DFT results

[r2SCAN] GaAuAg4 (space group Amm2): reflectivity for light of wavelength 450 nm = 75 %, reflectivity for light of wavelength 550 nm = 81 %, reflectivity for light of wavelength 633 nm = 83 %, reflectivity for light of wavelength 650 nm = 84 %